crystal & symmetry & functional & result \\
\hline
PdPtIn2 & Fm-3m & HSE12s & cell volume V (16 atoms) 279.5 Å³ \\
Ca2Pd4Ge3 & Cmce & r²SCAN & volume of the conventional unit cell 647.3 Å³; number of atoms in the cell 36 \\
Hf2Ni3P3 & Pnma & r²SCAN & unit cell volume 436.5 Å³; number of formula units Z 4 \\
wurtzite-derived Zn2PN3 & - & MS-PBEl & cell volume (24 atoms) 255.2 Å³; volume per atom 10.63 Å³ \\
C7H7N5S & C2/c & r²SCAN+rVV10 & conventional cell volume 1614 Å³; number of atoms in the cell 160; volume per atom 10.09 Å³ \\
Nb6WAl & Pm-3 & PET-MAD-S 1.6 (machine-learned potential) & cell volume (Z = 1) 142.0 Å³ \\
CoCu5Al4 & P3m1 & SevenNet-l3i5 (machine-learned potential) & conventional cell volume (Z = 1) 133.3 Å³ \\
Ca4HgO5 & I4/m & GGA-PBEsol & conventional cell volume 272.6 Å³; number of formula units Z 2; volume per atom 13.63 Å³ \\
CdZnSSe & Pmm2 & PBE+D3(BJ) & conventional cell volume 95.64 Å³; number of formula units Z 1 \\
strontium gallate & P21/m & r²SCAN & volume of the conventional unit cell 169.6 Å³; number of formula units Z 2 \\
FeIr2Rh & I-4m2 & HISS & conventional cell volume 108.2 Å³; number of formula units Z 2; volume per atom 13.53 Å³ \\
ZrTa2N & P4/nmm & PET-OMat-S (machine-learned potential) & volume of the unit cell (8 atoms) 124.1 Å³ \\
K2AlH5 & P4/mmm & HSE06 & conventional cell volume (Z = 1) 124.3 Å³ \\
Zr2Si & I4/mmm & GGA-PBEsol & unit cell volume 226.8 Å³; number of formula units Z 4; volume per atom 18.90 Å³ \\
LuPtSn & P-62m & PET-OMat-S (machine-learned potential) & unit-cell volume 190.9 Å³; number of formula units Z 3 \\
HfSnGeSiO8 & Imm2 & GGA-PBEsol & unit-cell volume (24 atoms) 252.0 Å³ \\
silicon dioxide & Cc & GGA-PBEsol & cell volume (24 atoms) 371.7 Å³ \\
TiTaC2 & I41/amd & r²SCAN & unit cell volume 170.2 Å³; number of formula units Z 4 \\
HgZn2Se3 & Cc & r²SCAN+rVV10 & cell volume 584.9 Å³; number of atoms in the cell 24 \\
Be2Ge & Fm-3m & GGA-PBEsol & unit cell volume (Z = 4) 151.6 Å³; volume per atom 12.64 Å³ \\
NaLi3ZrSe4 & P-43m & WC & volume of the conventional unit cell 250.8 Å³; number of atoms in the cell 9 \\
Li2SiTe3 & Imm2 & PET-OMAD-S+D3(BJ) (machine-learned potential) & volume of the unit cell 323.7 Å³; number of formula units Z 2 \\
ZnLa4HgSe8 & I-4 & PET-MAD-S 1.6 (machine-learned potential) & cell volume V (28 atoms) 901.0 Å³ \\
SrBeSbH & P3m1 & r²SCAN & volume of the unit cell 76.72 Å³; number of formula units Z 1 \\